triclinic ordered Mg0.25Zn0.75SiAs2 [P1] by DFT-LDA → mean electron mass 0.09 m_e
monoclinic Cu2MnSSnTe3 [Cm] by r2SCAN+rVV10 → volume 26.4 Å³/atom
tetragonal InMnPt6 [P4/mmm] by r2SCAN meta-GGA → sizes of spin moments (with spin-orbit coupling, Mn) 4.06 μB, net spin moment (with spin-orbit coupling) 4.53 μB per formula unit
cubic CoNiSiTi [F-43m] by r2SCAN meta-GGA (remark: With all its spins parallel, the crystal lies 52 meV per spin above this order in r2SCAN, which is far more than in the model. So its spins don't follow the model, and none of these values can be relied on) → mean spins with what they induce (Co) 1.53 μB
tetragonal In5NaSe8 [P-42m] by r2SCAN+rVV10 → energy above hull 26 meV/atom, cohesive energy 3.32 eV/atom, density 4.88 g/cm³
defect chalcopyrite CdGa2S4, substitutional Zn impurity at the Ga site (ZnGa) by the study of a defect (r2SCAN+rVV10, against HSE06's band edges, with one trapped carrier's self-interaction removed) → defect's formation energy in mid-gap, under the growth that favours it 0.51 eV
monoclinic CsFO3S [P2_1/c] by r2SCAN meta-GGA → volume 18.7 Å³/atom
cubic MnSe4Zn3 [P-43m] by r2SCAN meta-GGA → rms displacement along one axis at 298 K (Zn) 0.115 Å, rms displacement along one axis at 298 K (Mn) 0.114 Å, rms displacement along one axis at 298 K (Se) 0.100 Å
orthorhombic BiIn4P2Sb [Pmm2], -0.5% uniaxial strain along [100] by r2SCAN meta-GGA → volume 30.9 Å³/atom
4H-CSi, As–Mg complex (AsSi–MgSi) by HSE06 hybrid DFT → transition level above valence band (+1/0) 0.34 eV, transition level below conduction band (+1/0) 2.80 eV, transition level above valence band (0/-1) 0.78 eV, transition level below conduction band (0/-1) 2.36 eV
tetragonal AgAsCu2Te4 [I-42m] by r2SCAN+rVV10 → elastic constant (C11) 71.9 GPa, elastic constant (C12) 49.8 GPa, elastic constant (C13) 47.6 GPa, elastic constant (C33) 68.1 GPa, elastic constant (C44) 25.4 GPa, elastic constant (C66) 28.8 GPa
NiAs-type CrSe by r2SCAN meta-GGA → strongest Raman line 125 cm-1